According to r2SCAN+U, Mn1 O2 (Pbcn) has a volume of the conventional unit cell of 109.4 Å³, a number of atoms in the cell of 12 and a volume per atom of 9.120 Å³.

At the DFT (r2SCAN) level, Ag5 Au4 Zn2 (P-1) shows a cell volume V (Z = 1) of 184.6 Å³.